{"compound": "La4Zn3Ge", "space_group": "P4/mmm, no. 123", "method": "r2SCAN meta-GGA", "width of hyperbolic range [eV]": 0.00, "mean interband ε2 from 800 to 2500 nm": 41}
{"compound": "rock-salt CaO", "system": "ε_biax = +1% in the (110) plane", "expt.": "unstrained CaO (rocksalt, Fm-3m): band gap = 6.9 eV", "method": "HSE06 hybrid DFT", "calculated band gap [eV]": 5.2}
{"compound": "BaBiS3", "space_group": "P2_12_12_1, no. 19", "method": "r²SCAN shifted to the HSE06 gap+SOC", "calculated onset above band gap [eV]": 0.52, "onset of direct absorption at 10 per μm [eV]": 2.02, "direct absorption at 589 nm [per μm]": 15, "efficiency of an ideal solar cell 0.5 μm thick by direct absorption [%]": 17.9}
{"compound": "HfMoO4", "space_group": "C2/m, no. 12", "method": "r²SCAN+U", "sizes of spin moments (with spin-orbit coupling, Mo) [μB]": 1.15}
{"compound": "Sc6C3Se2", "space_group": "C2/m, no. 12", "method": "DFT-LDA", "net moment [μB/atom]": 0.0}
{"compound": "CaPdP2O7", "space_group": "Imma", "system": "Cl on O's site, site 16j at 0.22 0.14 0.44, in the growth that favours it most", "method": "r²SCAN with HSE06 band edges", "formation energy with Fermi level at valence band top (charge +1) [eV]": 2.05, "formation energy with Fermi level at valence band top (charge 0) [eV]": 3.09}
{"compound": "PN", "space_group": "Pca2_1, no. 29", "system": "NSP calculation", "method": "r²SCAN+rVV10", "density [g/cm³]": 2.69, "cohesive energy [eV/atom]": 4.25}
{"compound": "SrAlGaGe2", "space_group": "I-4m2, no. 119", "method": "DFT (PBEsol)", "density of states within about 0.2 eV of the Fermi level [states/eV per atom]": 0.271, "Drude plasma energy (mean over directions) [eV]": 4.835, "Drude plasma energy (in the basal plane) [eV]": 4.706, "Drude plasma energy (along c) [eV]": 5.085, "resistivity times mean free path, ρλ (mean over directions) [10⁻¹⁶ Ω m²]": 20.70, "resistivity times mean free path, ρλ (in the basal plane) [10⁻¹⁶ Ω m²]": 21.89}